monoclinic SiC in Pm, no. 6
functional: DFT-r2SCAN
unit cell volume (Z = 16): 334.7 Å³
volume per atom: 10.46 Å³

orthorhombic CuSr2O2F2 in Cmce, no. 64
functional: DFT-r2SCAN
cell volume V: 396.8 Å³
number of atoms in the cell: 28
volume per atom: 14.17 Å³

tetragonal Zr3Ca4O10 in I4/mmm, no. 139
functional: DFT-HSE06
volume of the unit cell (34 atoms): 475.9 Å³

rhombohedral SnGeTeSe in R3m, no. 160
functional: DFT-r2SCAN
volume of the conventional unit cell (hexagonal axes, 12 atoms): 361.0 Å³

hexagonal Al5GaBa5 in P-6m2, no. 187
functional: DFT-r2SCAN
unit cell volume: 355.0 Å³
number of formula units Z: 1

tetragonal ZrHfSi2O8 in I-4, no. 82
functional: MACE-MPA-0+D3(BJ) (machine-learned potential)
unit cell volume (24 atoms): 238.2 Å³
volume per atom: 9.927 Å³

Nb3Mo3RuRh in Pmm2
functional: DFT-HSE06
cell volume: 126.7 Å³
number of atoms in the cell: 8

orthorhombic Zn2MgY2 in Cmmm, no. 65
functional: DFT-PBE
cell volume: 234.2 Å³
number of atoms in the cell: 10

orthorhombic SnIn5 in Cmmm, no. 65
functional: MACE-MPA-0 (machine-learned potential)
remark: doubtful: it relaxed to a cell whose proportions differ from the given one's by over 8%
conventional cell volume: 327.9 Å³
number of atoms in the cell: 12
volume per atom: 27.33 Å³

tetragonal InCd2NaSe4 in I-42m, no. 121
functional: r²SCAN+D4
volume of the conventional unit cell (Z = 2): 468.4 Å³
volume per atom: 29.28 Å³

ScHf2N2 in Immm
functional: MACE-MPA-0 (machine-learned potential)
cell volume V (10 atoms): 139.3 Å³
volume per atom: 13.93 Å³

hexagonal NaGeAs in P63mc, no. 186
functional: DFT-PBEsol
volume of the conventional unit cell: 140.0 Å³
number of atoms in the cell: 6
volume per atom: 23.34 Å³

monoclinic SnZnAg2Te3S in Cm, no. 8
functional: r²SCAN+rVV10
unit cell volume: 464.8 Å³
number of formula units Z: 2

monoclinic Cu4KAsS4 in P21, no. 4
functional: DFT (LDA)
unit cell volume (Z = 2): 357.4 Å³
volume per atom: 17.87 Å³

KAsF6 in R-3
functional: DFT-r2SCAN
volume of the conventional unit cell (hexagonal axes, Z = 3): 331.2 Å³

Mg2Cd2ZnS5 in Cm
functional: DFT-HSE06
cell volume (20 atoms): 463.2 Å³

Y2SnSe5 in C2/c
functional: r²SCAN+rVV10
unit cell volume (Z = 4): 794.2 Å³
volume per atom: 24.82 Å³

rhombohedral HfPbO3 in R3c, no. 161
functional: vdW-DF-C09
unit cell volume (hexagonal axes, Z = 6): 417.8 Å³
volume per atom: 13.93 Å³

orthorhombic Ga2SrSe4 in Cccm, no. 66
functional: DFT-r2SCAN
unit cell volume (Z = 4): 761.9 Å³

NaCl-type NaBr
functional: PET-MAD-S 1.6 (machine-learned potential)
unit cell volume: 210.6 Å³
number of atoms in the cell: 8

rhombohedral Al2InScO6 in R3, no. 146
functional: DFT-r2SCAN
unit-cell volume (hexagonal axes): 299.2 Å³
number of atoms in the cell: 30

cubic MnI2 in Fd-3m, no. 227
functional: r²SCAN+U
cell volume V: 1693 Å³
number of formula units Z: 16
volume per atom: 35.27 Å³

tetragonal CrCu3Se4 in I-42m, no. 121
functional: DFT-r2SCAN
cell volume (Z = 2): 331.7 Å³

Zn7FeScO10 in Pm
functional: r²SCAN+U
unit cell volume: 446.1 Å³
number of atoms in the cell: 38

Ge6SiC in R3m
functional: DFT-PBEsol
cell volume V (hexagonal axes, Z = 3): 471.2 Å³

rhombohedral Cu4La4O9 in R3m, no. 160
functional: DFT-r2SCAN
unit cell volume (hexagonal axes, Z = 3): 871.1 Å³

triclinic Ag4NaCl5 in P-1, no. 2
functional: GFN1-xTB (tight binding)
volume of the unit cell: 207.3 Å³
number of formula units Z: 1
volume per atom: 20.73 Å³

monoclinic NiPd3Si2Ge2 in Pm, no. 6
functional: DFT-PBEsol
conventional cell volume (8 atoms): 116.3 Å³

tetragonal Ga2Ru2YC in P4/mmm, no. 123
functional: rMS-RPBEl
unit cell volume (Z = 1): 91.98 Å³

hexagonal AlRe3TaSc in P63mc, no. 186
functional: DFT-r2SCAN
unit cell volume (Z = 2): 197.3 Å³

tetragonal Sn2Ti2Th2O3 in I4/mmm, no. 139
functional: DFT-r2SCAN
cell volume V: 332.6 Å³
number of formula units Z: 2

orthorhombic GeSc2Te4 in Fmmm, no. 69
functional: DFT-PBEsol
cell volume V (Z = 4): 773.4 Å³